Formula; Symmetry; Theory; Remark; Result
Bi4As2S3; P-3m1, No. 164; sX-LDA; -; "unit cell volume (Z = 1) 230.1 Å³; volume per atom 25.57 Å³"
HfZrTaNbSn2; Ama2, No. 40; r²SCAN; -; "unit cell volume 504.7 Å³; number of formula units Z 4; volume per atom 21.03 Å³"
Sr2MnWO6; P21/c, No. 14; r²SCAN; -; "unit cell volume (Z = 2) 257.0 Å³; volume per atom 12.85 Å³"
CuAu-ordered CuAlSe2; -; SCAN+rVV10; -; "unit cell volume 85.02 Å³; number of formula units Z 1; volume per atom 21.26 Å³"
Cu7Ga; Fm-3m; r²SCAN; -; unit-cell volume (Z = 4) 377.6 Å³
Mg4SSe2Te; P3m1, No. 156; MACE-MPA-0 (machine-learned potential); -; "unit cell volume (16 atoms) 445.9 Å³; volume per atom 27.87 Å³"
Ti2CoIn; F-43m; r²SCAN; doubtful; cell volume V (Z = 4) 255.6 Å³
CdGa2SnAs4; I-42m, No. 121; r²SCAN; -; unit cell volume (16 atoms) 407.0 Å³
LaScHfO5; C2/m, No. 12; r²SCAN; -; "cell volume V 434.9 Å³; number of formula units Z 4; volume per atom 13.59 Å³"
Ir7Ga; Fm-3m; r²SCAN; -; unit cell volume (Z = 4) 453.8 Å³
Ga2S2Te; I41md, No. 109; GGA-PBE; -; "cell volume (20 atoms) 539.1 Å³; volume per atom 26.95 Å³"
VMo2B6; R-3m, No. 166; GGA-PBE; -; conventional cell volume (hexagonal axes, 27 atoms) 229.5 Å³
CaRhNiGa2; I-4m2, No. 119; SevenNet-l3i5 (machine-learned potential); -; "unit cell volume (Z = 2) 180.1 Å³; volume per atom 18.01 Å³"
BaZnSbF; P4/nmm, No. 129; GGA-PBE; -; "unit cell volume 197.6 Å³; number of atoms in the cell 8; volume per atom 24.70 Å³"
Dy9S8F11; C2/m, No. 12; r2SCAN+rVV10; -; "cell volume 1695 Å³; number of formula units Z 4"
Ag2CdGeSe4; P1, No. 1; PET-OMat-S (machine-learned potential); -; unit-cell volume (Z = 2) 438.1 Å³
K2AgInCl6; Fm-3m, No. 225; GGA-PBEsol; -; "cell volume 1081 Å³; number of atoms in the cell 40"
HfTi2Ge; Cmcm, No. 63; GGA-PBEsol; -; "volume of the conventional unit cell 274.2 Å³; number of atoms in the cell 16"
InVO4; P21, No. 4; r²SCAN; -; "cell volume V 126.6 Å³; number of formula units Z 2"
Fe7Ni5; Pmm2, No. 25; EAM (force field); -; "volume of the conventional unit cell 136.2 Å³; number of atoms in the cell 12; volume per atom 11.35 Å³"
Zn2SSe; Pmc21, No. 26; DFT-LDA; -; "unit cell volume 159.2 Å³; number of formula units Z 2"
Cr6AlGaN2; Fm-3m, No. 225; GGA-PBEsol; -; "unit cell volume 431.6 Å³; number of atoms in the cell 40"
GeVO4; Cmmm, No. 65; r2SCAN+U; -; "volume of the unit cell 114.6 Å³; number of atoms in the cell 12"
TaPbC2; P3m1, No. 156; r2SCAN+rVV10; -; "unit cell volume 267.8 Å³; number of atoms in the cell 16"
YCuSi; P63/mmc; r²SCAN; -; "volume of the unit cell (6 atoms) 111.7 Å³; volume per atom 18.61 Å³"
ordered Sn0.125Ge0.125Si0.75; P-42m, No. 111; rev-vdW-DF2; -; "unit cell volume 180.1 Å³; number of atoms in the cell 8"
Pt5Ni4Co; P4/mmm, No. 123; EAM (force field); -; unit cell volume (Z = 1) 126.6 Å³
HfRh; Pm-3m; GGA-PBEsol; -; "unit cell volume (2 atoms) 33.78 Å³; volume per atom 16.89 Å³"
half-Heusler HfRhBi; -; r²SCAN; -; unit cell volume (Z = 4) 259.6 Å³
Hf5MoNi4; P4/mmm, No. 123; GGA-PBEsol; -; "unit cell volume 159.6 Å³; number of formula units Z 1"
CaAl2ZrO6; R32, No. 155; SevenNet-0+D3(BJ) (machine-learned potential); -; "unit cell volume (hexagonal axes) 296.5 Å³; number of formula units Z 3"
LaPdZn4Ga2; P4/mmm, No. 123; r²SCAN; -; unit cell volume (8 atoms) 148.8 Å³